Q: What does r2SCAN meta-GGA give for TiCrMn₂ in P4/mmm, No. 123?
A: The density of electronic states at εF is 0.65 per eV per atom.

Task: estimate the r2SCAN meta-GGA result for IrPd₂Zn₅ in I4/mmm, No. 139.
Answer: E_form -0.4 eV atom⁻¹

Task: estimate the HSE06+D3(BJ) result for BiSbSTe₂ in Cm, No. 8.
Answer: calculated bandgap energy 0.8 eV

Q: What does MEAM (force field) give for Mn₃FeCo₂Ni₂ in C222, No. 21?
A: The arithmetic mean of the Voigt and Reuss shear moduli is 61.29 GPa, the polycrystalline Young's modulus (Hill) is 164.2 GPa, the maximum zone-centre phonon frequency ω_max of the modelled cell is 279.4 1/cm, the alloy formation enthalpy from the I4̄m2 parent compounds Mn₂CoNi and Fe₂CoNi is -4.148 meV/atom, the Poisson's ratio from the Hill-averaged bulk and shear moduli is 0.340 and the speed of sound (longitudinal, polycrystalline) is 5.552 km/s.

Task: estimate the HSE06 with r²SCAN's spin-orbit shift result for ZrSSe on MoSSe.
Answer: calculated energy gap of MoSSe 1.94 eV and calculated energy gap of ZrSSe 1.38 eV

Q: What does r²SCAN+rVV10 give for Na2TlIn3I6 in C2/m?
A: The number of 5p electrons per iodine atom in filled states is 5.4 and the normalized first moment of the occupied I 5p projected density of states about the VBM is -2.40 eV.

Q: What does DFT-LDA give for Ta10VMo in I4/mmm (remark: doubtful: it includes the strain energy of another functional's geometry)?
A: The alloy formation enthalpy from the P4/mmm parent compounds Ta₅V and Ta₅Mo is 0.399 meV/atom.

Task: estimate the BEEF-vdW result for MgAl2O4 spinel in Fd-3m.
Answer: B0 180 GPa
In the lab, it shows a bulk modulus of 195 GPa (spinel, 298 K).

Q: What does r2SCAN meta-GGA give for Nd₂ONBr in P3m1, No. 156?
A: The Bader partial charge averaged over Nd sites is 1.98 e, the Bader partial charge averaged over O sites is -1.40 e, the Bader partial charge averaged over N sites is -1.77 e and the Bader partial charge averaged over Br sites is -0.80 e.

Q: What does r2SCAN meta-GGA give for CaTi₂S₅ in C2, No. 5 (remark: doubtful: the gap is so narrow that the bands may be inverted)?
A: The directionally averaged hole effective mass (harmonic mean) is 1.839 m0.

Task: estimate the r²SCAN+U result for delafossite CuFeO2 in R-3m.
Answer: phonon mean free path at 50% cumulative lattice thermal conductivity at 300 K (BTE, r2SCAN+U) 80.0 nm and 4-phonon to total scattering rate ratio τ_4ph⁻¹/τ_tot⁻¹ for heat-carrying modes (phonon BTE, r2SCAN+U, 300 K) 20.0 %

Q: What does r²SCAN+rVV10 give for Ba₂La₄As₃O₂ in I4/mmm, No. 139?
A: The density of electronic states at εF is 0.28 per eV per atom.

Q: What does r2SCAN meta-GGA give for ZnP₄ in P2₁/c, No. 14?
A: The stiffness matrix element C46 is -6.1 GPa.

Q: What does r2SCAN meta-GGA give for Ag₇As in Fm3̄m, No. 225?
A: The electric field gradient Vzz at As is 0.00 ×10²¹ V/m².

Q: What does r²SCAN with HSE06 band edges give for Ni on Zn's site in Ca5ZnO6 in C2/m?
A: The 0–0 transition energy for electron capture starting from charge state +1 is 3.93 eV, the reorganisation energy λ for electron capture by a centre of charge +1 is 1.56 eV, the average vibrational quantum for electron capture by a centre of charge +1 is 53 meV, the lower limit on the Huang–Rhys factor for electron capture by a center of charge +1 is 29.3, the configuration-coordinate crossing-point barrier for electron capture by the +1 charge state is 0.90 eV and the peak emission energy Eem for electron capture at charge +1 (if radiative) is 2.37 eV.

Task: estimate the r²SCAN+rVV10 result for a-S₅₇Ge₂₅Sb₁₈ (remark: a learned potential made the glass; its conductivities tend to be high).
Answer: Cahill-Pohl lower limit to the thermal conductivity at 300 K 0.36 W m-1 K-1, Cahill minimum lattice thermal conductivity κ_min at high temperature 0.37 W m-1 K-1, longitudinal acoustic (LA) sound velocity vLA 2.82 km/s and shear sound velocity 1.58 km/s

Task: estimate the r²SCAN+rVV10 result for CsAgTcBr₆ in P312, No. 149.
Answer: electron effective mass 6.60 m0

Task: estimate the r2SCAN meta-GGA result for Sc₂TiO₅(0 1 0) surface in Cmc2₁, No. 36 (O termination above O and ScTi, from the bulk band edges).
Answer: conduction band minimum below the vacuum level 4.1 eV

Task: estimate the r2SCAN meta-GGA result for La₃Mo₂N₆ in I4/mmm, No. 139.
Answer: E_form -1.3 eV atom⁻¹

Q: What does r²SCAN+rVV10 give for Na3TeCl7 in Cm?
A: The first-neighbor distance r(Te–Cl) is 2.43 Å and the first-neighbor distance r(Na–Cl) is 2.58 Å.

Task: estimate the r2SCAN meta-GGA result for LaIrSnH₂ in P6₃/mmc, No. 194.
Answer: net spin moment μS from a spin-orbit calculation 0.20 μB per formula unit

Q: What does r2SCAN meta-GGA give for LiAuGa₂S₄ in I4̄, No. 82?
A: The r2SCAN gap without SOC is 1.84 eV.

Task: estimate the r2SCAN meta-GGA result for Ir₄Zn₃Ga in I4/mmm, No. 139.
Answer: density of states at the Fermi level with spin-orbit coupling 0.44 per eV per atom

Q: What does HSE06 hybrid DFT give for Mg₄Sc₄ZnAg in Cmmm, No. 65?
A: The lowest zone-centre optic mode frequency (negative when imaginary) is 47.05 1/cm.